Computed values

formula  symmetry  case  theory  remark  result
C4 Ir1 La3  C2/m, No. 12  -  r2SCAN  -  absorptive part of the interband relative permittivity at 0.5 eV 47; absorptive part of the interband relative permittivity at 0.75 eV 41; absorptive part of the interband relative permittivity at 1 eV 39; absorptive part of the interband relative permittivity at 1.25 eV 31; absorptive part of the interband relative permittivity at 1.5 eV 19; absorptive part of the interband relative permittivity at 2 eV 9.0
B3 Gd1 O6  C2/c, No. 15  -  r2SCAN  -  average vibrational frequency of the gadolinium atoms 130 cm⁻¹; average vibrational frequency of the boron atoms 886 cm⁻¹; average vibrational frequency of the oxygen atoms 542 cm⁻¹
Ag2 Al1 Ga8  C2/m, No. 12  -  r2SCAN  -  Fermi-level DOS projected onto Ag 4d orbitals (per eV per Ag atom) 0.057; Fermi-level DOS projected onto Ga 4s orbitals (per eV per Ga atom) 0.080; Fermi-level DOS projected onto Ga 4p orbitals (per eV per Ga atom) 0.27; Fermi-level DOS projected onto Al 3p orbitals (per eV per Al atom) 0.19
C11H6F5NO2  P-1  -  HSE06  -  calculated direct gap E<sub>g</sub>^dir 3.54 eV; calculated energy gap including spin-orbit interaction 3.54 eV
Ba2 Nb2 O7  Cmc2<sub>1</sub>, No. 36  -  r2SCAN  -  Kurtz–Perry effective second-harmonic generation coefficient d<sub>KP</sub> 4.42 pm/V; d<sub>max</sub> for E(2ω) ∥ E(ω) 7.36 pm/V; Miller coefficient 0.111 pm/V
As1 Sb1 Sn1 Sr2  P2<sub>1</sub>/m, No. 11  -  rMS-RPBEl  -  harmonic mean of the directional hole effective masses 1.474 m_0
K3 Pm2 Se6 Tb1  C2/m, No. 12  -  r2SCAN+rVV10  4f levels left out  calculated E<sub>g</sub> 2.18 eV
Cu2 Mg1 Sc1  P4/mmm, No. 123  -  r2SCAN  -  absorption cross section per unit volume of a small sphere in water from 400 to 700 nm 25 μm²/μm³; absorption cross section per unit volume of a small sphere in water from 700 to 1350 nm 6.5 μm²/μm³
Au1 Bi1 In2 Sn1  P3m1, No. 156  (0001) plane strained biaxially by +3%  PET-OMat-S (machine-learned potential)  -  volume per atom 28.9 Å^3/atom
Ca<sub>2</sub>ZnN<sub>2</sub>(001)/Sr<sub>2</sub>GeSe<sub>4</sub>(100) stack  -  -  r2SCAN+rVV10  -  work of separation W<sub>sep</sub> 0.59 J/m²; shortest interatomic distance across the interface 2.39 angstrom; dipole-induced potential shift at the interface -0.38 eV
Ir4 Nb3 Ti1  P4/mmm, No. 123  -  r2SCAN  -  unscreened free-carrier plasma energy ħω_p 5.92 eV; smallest principal value of unscreened ħω_p 4.68 eV; lowest bulk plasmon energy 13.26 eV; solar absorptance at zero transmittance 39 %; visible transmittance T<sub>vis</sub> at a film thickness of 10 nm 13 %; hyperbolic spectral bandwidth Δ(ħω) 0.00 eV
Ba2 In1 N1  Cmcm, No. 63  -  r2SCAN+rVV10  -  number of electrons in occupied 2p states per N atom 4.7; centroid of the occupied N 2p PDOS (E<sub>F</sub> = 0) -1.16 eV
Fe1 O6 Sb1 Sn1  P-31c, No. 163  -  r2SCAN+U  -  E<sub>hull</sub> 122 meV per atom; calculated density 6.37 g/cc; ΔE<sub>f</sub> with SOC -1.660 eV/atom
Mn3 Ni1  Fm-3m, No. 225  -  r2SCAN  metallic, and in good metals electrons carry most of the heat  Pugh's ductility index (B/G) 2.27; longitudinal acoustic velocity 5.01 km/s; transverse wave speed c<sub>T</sub> 2.64 km/s; average sound velocity 2.95 km/s; Debye temp. 371 K; minimal lattice thermal conductivity (k<sub>min</sub>) 1.0 W m-1 K-1
LaMg4Co  Pmma  -  r2SCAN  -  electron count per formula unit in the interstitial region 0.31
Co1 Fe5 Ge6  P2/m, No. 10  -  r2SCAN  -  average QTAIM charge of Fe 0.16 e; average QTAIM charge of Co -0.15 e; average QTAIM charge of Ge -0.11 e